Simulation summary

| formula | space group | method | Ba root mean square displacement (1D RMSD) at 298 K [Å] | Sn root mean square displacement (1D RMSD) at 298 K [Å] | S root mean square displacement (1D RMSD) at 298 K [Å] |
|---|---|---|---|---|---|
| BaSnS₂ | P2₁/c, no. 14 | r2SCAN+rVV10 | 0.120 | 0.127 | 0.124 |